* LuBi3Cu4W8O32 [P-1]: HSE06 net magnetic moment μ 0.00 μ_B/atom
* TaNb3Mn2 [Fmm2]: PBEsol+SOC net magnetic moment μ 0.26 μ_B/atom